Simulation summary

Gd3Nb4O3 (Pm) by r²SCAN => cell volume (80 atoms) 1434 Å³
Hg5S4Se (I-4m2) by PET-OMat-S (machine-learned potential) => cell volume 554.5 Å³, number of atoms in the cell 20
Sb2SiSe7 (P-1) by r2SCAN+rVV10 => cell volume (Z = 2) 628.6 Å³
MnAlCl6 (C2) by r2SCAN+rVV10 => cell volume (16 atoms) 361.0 Å³